Computed values

With GGA-PBE, we obtain for scandium manganese germanide (ScMnGe) (P-62m) a unit cell volume of 147.9 Å³, a number of formula units Z of 3 and a volume per atom of 16.43 Å³. Calculations on CaZn3O4 (Cm) with r²SCAN yield a unit cell volume (16 atoms) of 210.5 Å³. Calculations on scandium iron aluminum germanide (Sc2FeAl4Ge2) (I4/mmm) with r²SCAN yield a unit cell volume (Z = 2) of 305.0 Å³. Calculations on indium gallium selenide (InGa3Se4) (P3m1) with PBE+D3(BJ) yield a unit cell volume of 409.9 Å³ and a number of formula units Z of 2. With r²SCAN, we obtain for BrF2KPb (Cmcm) a unit cell volume (Z = 4) of 453.1 Å³. With r²SCAN, we obtain for pyrochlore La2O7Ti2 a unit cell volume of 1135 Å³, a number of atoms in the cell of 88 and a volume per atom of 12.89 Å³. Calculations on sodium gadolinium indium bromide (NaGdIn2Br6) (C2) with r²SCAN+rVV10 yield a unit cell volume (Z = 2) of 717.2 Å³. With r²SCAN, we obtain for Pb2AlTaO6 (Pmm2) a unit cell volume (10 atoms) of 122.5 Å³ and a volume per atom of 12.25 Å³. Calculations on PrEuPd4 (F-43m) with r²SCAN yield a unit cell volume of 470.4 Å³ and a number of formula units Z of 4. With PET-OMat-S (machine-learned potential), we obtain for FeTi2P2Cl2 (Cm) a unit cell volume (14 atoms) of 269.9 Å³. With HSE, we obtain for the Li-V-Co-Al compound LiVCoAl (F-43m) a unit cell volume of 184.1 Å³ and a number of atoms in the cell of 16. Calculations on Bi2IInS4 (C2/m) with GGA-PBEsol yield a unit cell volume (Z = 2) of 423.8 Å³.